{"formula": "monoclinic PuCu2Br6", "sg": "P2_1/c", "xc": "r2SCAN+U+rVV10", "convex hull distance ΔE_hull [meV atom⁻¹]": 6, "crystallographic density D_x [g/cm^3]": 5.59, "E_form (SOC) [eV per atom]": -1.125}
{"formula": "triclinic C6H12N10O3", "sg": "P-1", "xc": "r2SCAN+rVV10", "convex hull distance ΔE_hull [meV atom⁻¹]": 129, "atomization energy per atom [eV per atom]": 4.54, "crystallographic density D_x [g/cm^3]": 1.61}
{"formula": "Ra2MoF8", "sg": "C2/m", "xc": "r2SCAN+U", "convex hull distance ΔE_hull [meV atom⁻¹]": 40, "crystallographic density D_x [g/cm^3]": 5.38, "E_form (SOC) [eV per atom]": -3.503}
{"formula": "tetragonal Sn5Pt5Ta4", "sg": "I-4", "xc": "r2SCAN meta-GGA", "convex hull distance ΔE_hull [meV atom⁻¹]": 0.0, "atomization energy per atom [eV per atom]": 6.03, "crystallographic density D_x [g/cm^3]": 12.67, "E_form (SOC) [eV per atom]": -0.571}
{"formula": "monoclinic CrTlBr4", "sg": "C2/c", "xc": "r2SCAN+U+rVV10", "convex hull distance ΔE_hull [meV atom⁻¹]": 65, "crystallographic density D_x [g/cm^3]": 5.17, "E_form (SOC) [eV per atom]": -0.895}
{"formula": "C17H16INO2", "sg": "P21", "xc": "r2SCAN+rVV10", "convex hull distance ΔE_hull [meV atom⁻¹]": 209, "atomization energy per atom [eV per atom]": 4.99, "crystallographic density D_x [g/cm^3]": 1.71, "E_form (SOC) [eV per atom]": -0.114}
{"formula": "orthorhombic Pb2HF5", "sg": "Cmcm", "xc": "r2SCAN+rVV10", "convex hull distance ΔE_hull [meV atom⁻¹]": 134, "atomization energy per atom [eV per atom]": 3.87, "crystallographic density D_x [g/cm^3]": 4.90, "E_form (SOC) [eV per atom]": -2.160}
{"formula": "monoclinic Ce2Tl3RbSe6", "sg": "C2/m", "xc": "r2SCAN+rVV10", "convex hull distance ΔE_hull [meV atom⁻¹]": 64, "atomization energy per atom [eV per atom]": 4.00, "crystallographic density D_x [g/cm^3]": 6.42, "E_form (SOC) [eV per atom]": -1.240}
{"formula": "monoclinic VNbO4", "sg": "P2_1/c", "xc": "r2SCAN+U", "convex hull distance ΔE_hull [meV atom⁻¹]": 19, "crystallographic density D_x [g/cm^3]": 5.31}
{"formula": "Rb3Na3MgBr8", "sg": "R-3m", "xc": "r2SCAN+rVV10", "convex hull distance ΔE_hull [meV atom⁻¹]": 42, "atomization energy per atom [eV per atom]": 3.13, "crystallographic density D_x [g/cm^3]": 3.32}
{"formula": "monoclinic C16H12O2S2", "sg": "P2_1/c", "xc": "r2SCAN+rVV10", "convex hull distance ΔE_hull [meV atom⁻¹]": 199, "atomization energy per atom [eV per atom]": 5.18, "crystallographic density D_x [g/cm^3]": 1.55}
{"formula": "tetragonal PdBiAgF6", "sg": "P4_2nm", "xc": "r2SCAN meta-GGA", "convex hull distance ΔE_hull [meV atom⁻¹]": 78, "atomization energy per atom [eV per atom]": 3.44, "crystallographic density D_x [g/cm^3]": 6.00, "E_form (SOC) [eV per atom]": -1.757}
{"formula": "monoclinic BiCdCs2H", "sg": "P2_1/m", "xc": "r2SCAN+rVV10", "convex hull distance ΔE_hull [meV atom⁻¹]": 19, "atomization energy per atom [eV per atom]": 1.95, "crystallographic density D_x [g/cm^3]": 5.07, "E_form (SOC) [eV per atom]": -0.386}
{"formula": "orthorhombic VMnKS3", "sg": "Cmcm", "xc": "r2SCAN meta-GGA", "convex hull distance ΔE_hull [meV atom⁻¹]": 61, "atomization energy per atom [eV per atom]": 4.19, "crystallographic density D_x [g/cm^3]": 3.15}
{"formula": "rhombohedral PrHAt2", "sg": "R3m", "xc": "r2SCAN+rVV10", "remark": "4f levels left out", "convex hull distance ΔE_hull [meV atom⁻¹]": 0.0, "crystallographic density D_x [g/cm^3]": 7.61, "E_form (SOC) [eV per atom]": -1.158}
{"formula": "monoclinic Ga2ZnCl6", "sg": "C2/c", "xc": "r2SCAN+rVV10", "convex hull distance ΔE_hull [meV atom⁻¹]": 36, "atomization energy per atom [eV per atom]": 3.01, "crystallographic density D_x [g/cm^3]": 2.96}